DFT results

DFT (r2SCAN) predicts that Ta₃ReRu (P4/mmm, #123) has a Ru quadrupolar coupling magnitude of 45.7 MHz and a Ru NQR frequency ν_NQR (highest line) of 13.7 MHz.
r2SCAN+rVV10 gives P6₃/mmc Al₅C₃N (0001) on top of Pnma GeS (100) a work of separation of 0.47 J m-2, a shortest film–substrate distance of 2.83 Å and a dipole-induced potential shift at the interface of -0.08 eV.
DFT (r2SCAN) gives YMn₄Al₈ (I4/mmm, #139) an Y 4d electron count per atom (filled states) of 2.3, a centre of gravity of the occupied Y 4d states with respect to the Fermi energy of -2.46 eV, a Mn 3d electron count per atom (filled states) of 5.9, a centre of gravity of the occupied Mn 3d states with respect to the Fermi energy of -2.39 eV, an Al 3p electron count per atom (filled states) of 2.3 and a centre of gravity of the occupied Al 3p states with respect to the Fermi energy of -3.63 eV.
r2SCAN+SOC predicts that CuMn₄O₈ (C2/m, #12) has a μ₀M_spin of 1.00 T.
DFT (r2SCAN) predicts that ordered In₀.₅Ga₀.₅As₀.₅P₀.₅ (P4̄m2, #115) has a softest optical mode frequency at q = 0 (negative if unstable) of 52.34 cm⁻¹.
DFT (r2SCAN) gives a (112) slab of SrCO₃ (C2/c, #15) (remark: perhaps lowered by a distortion) a γ_surf of 0.1 J m-2.
DFT (PBEsol) predicts that Sc4CSeS2 (P-1) (-2.4% biaxial strain in the (001) plane) has a near-Fermi-level density of states (DOS, window half-width ≈ 0.4 eV) of 0.304 states/eV per atom, an E_strain of 13.49 meV per atom and an average in-plane stress (σxx + σyy)/2 (tensile > 0) of -5.624 GPa.
r2SCAN+rVV10 predicts that Zr-Ti-Ga-Al-O glass (cation ratio Zr:Ti:Ga:Al = 48:21:16:15) (remark: a learned potential made the glass; this method failed its lab check; its conductivities tend to be low) has a harmonic (Allen-Feldman) thermal conductivity at 600 K of 1.25 W/mK.
DFT (r2SCAN) predicts that Ti2GeN (R-3m) has a near-Fermi-level density of states (DOS, window half-width ≈ 0.2 eV) of 0.614 states/eV per atom and an average Fermi velocity of 4.130 10⁵ m/s.
PBEsol+DMFT at 600 K gives LiNiN (Pmc2₁, #26) (double counting: following, bands: pbesol, kelvin: 600) a DMFT magnetic-ion character of the band-edge states (lesser of the two edge values, 0 if there is no gap or a broad band defines it) of 0.00 %.
DFT (r2SCAN) predicts that HgAu₂O₄ (I4₁/a, #88) has a conduction-band effective mass of 0.36 mₑ.
r2SCAN+U gives MgFe₃Cr₈O₁₆ (P4̄m2, #115) an upper limit of the phonon spectrum of 695 cm⁻¹, a highest longitudinal-optic mode frequency at the Brillouin zone centre of 691 cm⁻¹, a mean vibrational frequency of 401 cm⁻¹, a Debye temperature from the mean phonon frequency of 770 K, a largest gap in the phonon spectrum of 9 cm⁻¹ and an E_ZPE of 74.6 meV per atom.
DFT (r2SCAN) predicts that ordered SrPd₂In₁.₅Ga₀.₅ (P4̄m2, #115) has a Pd 4d electron count per atom (filled states) of 9.4, a centre of gravity of the occupied Pd 4d states with respect to the Fermi energy of -3.10 eV, an In 5s electron count per atom (filled states) of 1.3, a centre of gravity of the occupied In 5s states with respect to the Fermi energy of -5.73 eV, an In 5p electron count per atom (filled states) of 2.2 and a centre of gravity of the occupied In 5p states with respect to the Fermi energy of -2.46 eV.
r2SCAN+SOC gives Cu₄CoS₄ (I4̄2m, #121) a Co orbital magnetic moment (spin quantization axis along a) of 0.072 Bohr magnetons.
r2SCAN+U+rVV10 predicts that LiV₃Cl₈ (R3̄m, #166) has a lithium electric field gradient (Vzz) of 0.00 ×10²¹ V/m², a vanadium electric field gradient (Vzz) of -1.78 ×10²¹ V/m², a vanadium electric field gradient (EFG) asymmetry parameter of 0.59, a V quadrupolar coupling magnitude of 2.24 MHz and a V NQR frequency ν_NQR (highest line) of 0.463 MHz.
r2SCAN+rVV10 gives R3̄m RbNdO₂ (101̄4) on top of Pm3̄m LaAlO₃ (110), coincidence cell 2 a work of separation of 0.922 J m-2, a shortest film–substrate distance of 2.34 Å and a dipole-induced potential shift at the interface of -2.36 eV.